Simulation summary

| Formula | Method | Remark | κAF at 300 K [W/(m K)] | Thermal diffusivity coefficient at 300 K [mm²/s] |
|---|---|---|---|---|
| amorphous 44.9ZnO-28.9SnO₂-19.3GeO₂-7Al₂O₃ (mol%) | r2SCAN+rVV10 | a learned potential made the glass; this method failed its lab check; its conductivities tend to be low | 0.781 | 0.307 |
| a-Ga₂₄Sb₁₈Se₃₃Te₂₅ | r2SCAN+rVV10 | a learned potential made the glass; this method failed its lab check; its conductivities tend to be low | 0.159 | 0.124 |
| a-Sb₂₈Se₅₂S₂₀ | r2SCAN+rVV10 | a learned potential made the glass; this method failed its lab check; its conductivities tend to be low | 0.167 | 0.123 |
| a-Si₀.₆₁La₀.₃₉O₁.₃₈₁N₀.₂₈₃ | r2SCAN+rVV10 | a learned potential made the glass; this method failed its lab check; its conductivities tend to be low | 0.668 | 0.338 |